Computed values

At the r²SCAN level, non-crystalline Si₀.₅₂Ta₀.₂₇Y₀.₂₁O₁.₂₃₆N₀.₅₃ (remark: a learned potential made the glass) shows a formation energy of -2.468 eV per atom. According to r²SCAN, amorphous Si53La47 oxynitride with 5% N (remark: a learned potential made the glass) has a formation energy of -3.228 eV per atom. According to r2SCAN+D3, non-crystalline As₅₂Te₄₈ (remark: a learned potential made the glass) has a formation energy of 0.111 eV per atom. According to r²SCAN, amorphous Si42Y30Al28 oxynitride with 11% N (remark: a learned potential made the glass) has a formation energy of -3.023 eV per atom. According to r²SCAN, non-crystalline 32.1Ta₂O₅-47.3SiO₂-20.6Al₂O₃ (mol%) (remark: a learned potential made the glass) has a formation energy of -2.969 eV per atom. At the r²SCAN level, non-crystalline 78SiO₂-18.9Al₂O₃-3Sc₂O₃ (mol%) (remark: a learned potential made the glass) shows a formation energy of -2.990 eV per atom. According to r²SCAN, non-crystalline 82.4SiO₂-14.1Ta₂O₅-3.5Sc₂O₃ (mol%) (remark: a learned potential made the glass) has a formation energy of -2.953 eV per atom. At the r2SCAN+D3 level, non-crystalline Ge₂₁S₇₉ (remark: a learned potential made the glass) shows a formation energy of -0.144 eV per atom. According to r2SCAN+D3, amorphous Sb13As11Si6S53.9Se16.1 (remark: a learned potential made the glass; the network and its density may be an artifact of the potential) has a formation energy of -0.169 eV per atom.